DFT (r2SCAN) gives Ta2VO6 in No. 8 a cell volume of 416.6 Å³, a number of formula units Z of 4 and a volume per atom of 11.57 Å³.
DFT-PBEsol gives Sn2SeTe in No. 166 a cell volume (hexagonal axes) of 341.5 Å³, a number of formula units Z of 3 and a volume per atom of 28.45 Å³.
PET-OMat-S (machine-learned potential) gives Ga2B3P5 in No. 8 a cell volume (Z = 2) of 298.5 Å³.
DFT-PBE gives VSi in F-43m a cell volume of 169.9 Å³, a number of formula units Z of 4 and a volume per atom of 21.24 Å³.
DFT (LDA) gives AlBNP in No. 187 a cell volume of 57.72 Å³, a number of atoms in the cell of 4 and a volume per atom of 14.43 Å³.
r2SCAN+rVV10 predicts that Na2Mg2BiAs in P4mm has a cell volume (Z = 1) of 153.0 Å³ and a volume per atom of 25.50 Å³.
DFT-PBEsol gives MnAuNiIn in No. 216 a cell volume (16 atoms) of 245.8 Å³ and a volume per atom of 15.36 Å³.
DFT (r2SCAN) gives Mg3Pd2As2 in No. 57 a cell volume (Z = 4) of 491.4 Å³.
r2SCAN+SOC gives Nb4CN3 in No. 6 a cell volume (8 atoms) of 95.62 Å³.
SevenNet-l3i5 (machine-learned potential) predicts that HfCoPt6 in No. 123 has a cell volume of 125.1 Å³ and a number of formula units Z of 1.
B3LYP gives Ag2Mo2O7 in P-1 (remark: it relaxed far from the starting structure) a cell volume (22 atoms) of 339.2 Å³.
DFT (r2SCAN) gives TlMnOSe in No. 129 a cell volume (8 atoms) of 175.2 Å³ and a volume per atom of 21.90 Å³.